Calculated properties

## TaW3 intermetallic in Immm, under biaxial strain of -1% in the (001) plane
HSE06 results
volume: 16.1 Å³ per atom

## LuAlO3 (LuAP) in Imma
r²SCAN results
volume: 9.9 Å³ per atom

## hafnium titanium gallium antimonide Hf3TiGa4Sb4 in I4mm
PBEsol results
volume: 20.2 Å³ per atom

## Pb2SnSSe2 in Imm2
r²SCAN results
volume: 27.9 Å³ per atom

## lanthanum tungsten oxide La6WO12 in R-3
r2SCAN+rVV10 results
volume: 15.9 Å³ per atom

## CuAuAgIn intermetallic in I-4m2
MACE-MPA-0 (machine-learned potential) results
volume: 17.4 Å³ per atom

## magnesium cadmium oxide MgCd2O3 in C2/m
HSEsol results
volume: 11.5 Å³ per atom

## La4Pd12Ag intermetallic in Im-3m
r²SCAN results
volume: 19.1 Å³ per atom

## Zn2Al2S5 in P21
r²SCAN results
volume: 20.8 Å³ per atom

## molybdenum vanadium telluride Mo3VTe8 in Pmm2
r2SCAN+rVV10 results
volume: 25.7 Å³ per atom

## V4Mo2In3C3 in C2/c
r²SCAN results
volume: 13.7 Å³ per atom

## barium lead titanium oxide Ba2PbTiO6 in Fm-3m
r2SCAN+rVV10 results
volume: 14.0 Å³ per atom

## calcium magnesium sulfide CaMgS2 in Cmcm
r²SCAN results
volume: 22.3 Å³ per atom

## vanadium nickel ruthenium silicide V2NiRu7Si6 in Fmm2, under biaxial strain of -1.5% in the (001) plane
PBEsol results
volume: 12.2 Å³ per atom

## PdPt5Ag2 intermetallic in Immm
HISS results
volume: 15.4 Å³ per atom

## Cu3Au-type Mn3Ge
PBEsol results
volume: 11.6 Å³ per atom